Simulation summary

Formula; Symmetry; Theory; Remark; Magnetic moment [μB/formula unit]
TiVO4; I-4m2; DFT-PBEsol; -; 0.94
UFe4Sn2; P4_2/mnm; DFT-PBEsol; "doubtful; another spin order may be lower"; 5.75
LiYSe2; Cm; DFT-r2SCAN; -; 0.00
Ca2Mn3Ge2; Pmma; DFT-PBE; -; 0.00
Heusler Co2MnSb; Fm-3m; DFT-r2SCAN; -; 6.0
Ti3CoRh2; P4/mmm; rev-vdW-DF2+SOC; other calculations of this phase find no net moment; 0.53
Ca2LaY5Te8; P4/mmm; r2SCAN+rVV10; -; 0.00
cubic quadruple perovskite BiMn7O12; -; DFT-r2SCAN; -; 28.0
calciotantite (CaTa4O11); -; DFT-HSE06; -; 0.00
B19 TiPt; Pmma; r2SCAN+D4; in its own antiferromagnetic order; 0.00
Ba2CdWO6; R-3; DFT-HSE06; -; 0.00
NiMn(CN)4; Immm; DFT-r2SCAN; -; 0.00
Sr4Ag7Se8; P3m1; DFT-r2SCAN; -; 0.00
Nb6VPt; Pm-3; DFT-r2SCAN; -; 1.65
ScHfRuRh; F-43m; DFT-r2SCAN; -; 0.00
KMoOCl4; P21/c; r2SCAN+U+rVV10; -; 0.00